Calculated properties

With r²SCAN, we obtain for Ba3Be4Si4B4O21 (P21, #4) a ρ of 4.19 g/cm³, an E_hull (compound itself excluded from the hull) of 13 meV/atom and an energy of cohesion of 6.48 eV per atom.

With r²SCAN, we obtain for BeAl2SiN4 (Pmn21, #31) a ρ of 3.25 g/cm³, an E_hull (compound itself excluded from the hull) of 26 meV/atom and an energy of cohesion of 5.84 eV per atom.

Calculations on SnPtS4 (Imma, #74) with r²SCAN yield a ρ of 5.501 g/cm³, an avg. NN distance rNN of 2.426 Å, a lattice parameter a of 7.146 Å, a lattice parameter b of 7.352 Å, a lattice constant c of 10.16 Å and a mean bond length between the S site and its 3 nearest neighbours of 2.484 Å.

With r²SCAN, we obtain for beta-Nb2N (P-31m) a ρ of 8.210 g/cm³, an avg. NN distance rNN of 2.160 Å, a lattice parameter a of 5.302 Å, a lattice constant c of 4.980 Å and a mean bond length between the Nb site and its 3 nearest neighbours of 2.164 Å. In the lab, it shows a = 5.267, c = 4.988 Å (β). In the lab, Nb2N (phase not stated) shows a density of 8.08 g/cm³.

With r²SCAN+D4, we obtain for Nb2PtTe6 (C2/m, #12) a ρ of 7.65 g/cm³, an E_hull (compound itself excluded from the hull) of 34 meV/atom and a total density of states (TDOS) at EF of 0.22 per eV per atom.

With r²SCAN, we obtain for MnCo4Ni5 (Cmmm) a ρ of 8.90 g/cm³, an energy of cohesion of 4.61 eV per atom and a total density of states (TDOS) at EF of 0.63 per eV per atom.

With r²SCAN+rVV10, we obtain for Nb5Sb2Te2 (C2/m, #12) a ρ of 8.25 g/cm³, an E_hull (compound itself excluded from the hull) of 19 meV/atom, an energy of cohesion of 5.37 eV per atom and a total density of states (TDOS) at EF of 0.48 per eV per atom.

With r²SCAN, we obtain for Fe3Ni (Fm-3m) a ρ of 8.12 g/cm³, an E_hull (compound itself excluded from the hull) of 27 meV/atom, an energy of cohesion of 4.70 eV per atom and a total density of states (TDOS) at EF of 0.69 per eV per atom.

Calculations on CaPtAsN (P4/nmm, #129) with r²SCAN yield a ρ of 7.927 g/cm³, an avg. NN distance rNN of 2.091 Å, a lattice parameter a of 3.911 Å, a lattice constant c of 8.879 Å and a mean bond length between the Pt site and its 8 nearest neighbours of 2.638 Å.

Calculations on MnGa3As4 (P-43m, #215) with r²SCAN yield a ρ of 5.10 g/cm³, an E_hull (compound itself excluded from the hull) of 105 meV/atom, an energy of cohesion of 3.25 eV per atom and a total density of states (TDOS) at EF of 0.30 per eV per atom.

Calculations on a-Ge16Si44Te14Se26 (at.%) with r²SCAN+rVV10 (remark: a learned potential made the glass) yield a mass density of 3.90 g/cm³.

With r²SCAN, we obtain for AlGa2 (I4/mmm, #139) a ρ of 5.432 g/cm³, an avg. NN distance rNN of 2.837 Å and a mean bond length between the Al site and its 12 nearest neighbours of 2.870 Å.

With r²SCAN, we obtain for HgCd4S2Se3 (R3m) a ρ of 5.732 g/cm³, an avg. NN distance rNN of 2.591 Å, a lattice parameter a of 4.272 Å, a lattice constant c of 52.30 Å and a mean bond length between the Hg site and its 4 nearest neighbours of 2.613 Å.

Calculations on a-(Ta2O5)0.389(TiO2)0.403(BaO)0.208 with r²SCAN+rVV10 (remark: a learned potential made the glass) yield a mass density of 6.427 g/cm³, a Young's modulus (Y) of 80.689 GPa, an average cation coordination number of 6.052, an average bond distance of 2.148 Å and a formation energy of -3.176 eV per atom.

With r²SCAN, we obtain for MgTiSiO5 (Cc, #9) a ρ of 3.37 g/cm³.

Calculations on Cu3NbTe2S2 (Cmm2) with r²SCAN+rVV10 yield a ρ of 5.47 g/cm³, an E_hull (compound itself excluded from the hull) of 41 meV/atom and an energy of cohesion of 4.30 eV per atom.

With a learned potential, we obtain for a-(SiO2)0.47(La2O3)0.205(MgO)0.325 a mass density of 4.211 g/cm³, a number of atoms per unit volume of 72.385 atoms/nm³ and an average cation coordination number of 5.384.

Calculations on LiCdAlTe3 (C2221) with r²SCAN+rVV10 yield a ρ of 4.70 g/cm³ and an energy of cohesion of 3.09 eV per atom.

With r²SCAN+rVV10, we obtain for CsSbSe3 (Immm, #71) a ρ of 4.66 g/cm³, an E_hull (compound itself excluded from the hull) of 92 meV/atom and an energy of cohesion of 2.94 eV per atom.

Calculations on Ti2GeO2 (C2/m, #12) with r²SCAN yield a ρ of 5.40 g/cm³, an E_hull (compound itself excluded from the hull) of 84 meV/atom, an energy of cohesion of 6.00 eV per atom and a total density of states (TDOS) at EF of 0.41 per eV per atom.

With r²SCAN+rVV10, we obtain for Ti3CTe (Pnma, #62) a ρ of 6.23 g/cm³, an E_hull (compound itself excluded from the hull) of 55 meV/atom, an energy of cohesion of 5.76 eV per atom and a total density of states (TDOS) at EF of 0.59 per eV per atom.

Calculations on ordered GeSe0.5S0.5 (Pmn21, #31) with rev-vdW-DF2 yield a ρ of 4.86 g/cm³.

Calculations on NiTeSe5 (P1) with r²SCAN+rVV10 yield a ρ of 5.30 g/cm³, an E_hull (compound itself excluded from the hull) of 35 meV/atom and an energy of cohesion of 3.11 eV per atom.

With r²SCAN+rVV10, we obtain for amorphous Y65Sr30Al5 oxide (remark: a learned potential made the glass) a mass density of 4.821 g/cm³, a Young's modulus (Y) of 94.448 GPa, an average cation coordination number of 5.825, an average bond distance of 2.335 Å and a formation energy of -3.561 eV per atom.